Computed values

[r2SCAN] spinel cobalt rhodite (remark: other calculations of this phase find no net moment): total magnetic moment = 3.00 μB/formula unit